formula, space group, system, method, Seebeck coefficient at 300 K (doping 1e+18 per cm³) [μV/K], Seebeck coefficient at 300 K (doping 1e+19 per cm³) [μV/K], Seebeck coefficient at 300 K (doping 1e+20 per cm³) [μV/K], Seebeck coefficient at 300 K (doping 1e+21 per cm³) [μV/K]
BeAlB, No. 216, electron transport, HSE06 + SOC, -388, -240, -84, -22